We ran r²SCAN on the strontium tungsten phosphide Sr3WP4 (space group R3c) and found that its crystallographic density D_x is 4.48 g/cm3, its signed distance to the hull of all other phases (positive above) is 109 meV atom⁻¹ and its crystal binding energy relative to isolated atoms is 4.30 eV per atom.

We ran r²SCAN on Hf4Ti3 intermetallic (space group P6_3/m) and found that its (ρλ)_max (worst transport axis) is 23.5 ×10⁻¹⁶ Ω m².